DFT results

compound, symmetry, case, method, remark, surface energy [J/m2]
Fe1 Gd1 O6 Pb1 Ti1, Pc, (110) facet, DFT-r2SCAN, may be polar, 1.08
thortveitite-type Mg2As2O7, -, (110) facet, DFT-r2SCAN, -, 0.61
majindeite (Mg2Mo3O8), -, (0001) facet, r2SCAN+U, may be polar, 1.36
Ca1 Cu1 Mg1, P4/nmm, "(100) facet, slab thickness = 8.5 Å", SG4, doubtful: it includes the strain energy of another functional's geometry, 0.82
Na1 S4 Sc3, R-3m, (01-18) facet, DFT-PBEsol, -, 0.54
ordered SnTe0.5S0.5, P21/m, (012) facet, DFT-r2SCAN, -, 0.21
Cs2 Pb2 S1 Te2, C2/m, "(010) facet, slab thickness = 7.9 Å", DFT-r2SCAN, -, 0.18
Mn7 O8, Fm-3m, (100) facet, r2SCAN+U, may be polar, 0.83
Sc5Sn3Si, P63/mcm, "(0001) surface, ending in half a plane of Sc2Si over Sc3Sn3", DFT-r2SCAN, -, 1.17
OsSbS, P21/c, (100) surface, r2SCAN+rVV10, -, 1.71
TiNb2, I4/mmm, "(101) surface, 12.4 Å film", DFT-HSE06, doubtful: it includes the strain energy of another functional's geometry, 1.98
Bi6SeO12, R-3, (21-34) surface, DFT-r2SCAN, -, 0.37